First-principles data

Q: What does r²SCAN+rVV10 give for Y₃TeSe₂ (P3̄m1)?
A: The daylight transmission at 10 nm thickness is 73 %, the width of the photon-energy range with hyperbolic dispersion is 0.00 eV and the average interband contribution to Im(ε) in the 800–2500 nm range is 21.

Q: What does r²SCAN give for Ca₂RhAuN (P4/mmm)?
A: The daylight transmission at 10 nm thickness is 32 %, the width of the photon-energy range with hyperbolic dispersion is 0.39 eV and the average interband contribution to Im(ε) in the 800–2500 nm range is 13.